Task: estimate the PET-OMAD-S (machine-learned potential) result for orthorhombic GaScSe2Te (#44).
Answer: volume of the conventional unit cell (Z = 2) 251.1 Å³

Task: estimate the PBEsol result for γ-CuTi-type AgZr.
Answer: volume of the conventional unit cell 77.26 Å³ and number of atoms in the cell 4

Q: What does PBEsol give for rhombohedral Au2InPbSn2 (#160)?
A: The volume of the conventional unit cell (hexagonal axes) is 451.8 Å³, the number of formula units Z is 3 and the volume per atom is 25.10 Å³.

Task: estimate the r2SCAN result for rhombohedral IrP3Si3 (#160).
Answer: volume of the conventional unit cell (hexagonal axes) 355.3 Å³ and number of atoms in the cell 21

Q: What does r2SCAN give for tetragonal Ag2I4Mg (#111)?
A: The volume of the conventional unit cell is 265.2 Å³, the number of atoms in the cell is 7 and the volume per atom is 37.88 Å³.

Q: What does r²SCAN+rVV10 give for C13H18N2O3Sn (P-1)?
A: The volume of the conventional unit cell is 654.2 Å³ and the number of formula units Z is 2.

Q: What does r2SCAN give for rock-salt CsCl (Fm-3m)?
A: The volume of the conventional unit cell is 343.4 Å³, the number of atoms in the cell is 8 and the volume per atom is 42.93 Å³.

Task: estimate the r2SCAN result for orthorhombic Fe2NiSiTi2 (#40).
Answer: volume of the conventional unit cell 307.2 Å³ and number of atoms in the cell 24